DFT results

cubic SnP was studied in r2SCAN meta-GGA, where its conventional cell volume equals 171.3 Å³ and its number of formula units Z equals 4.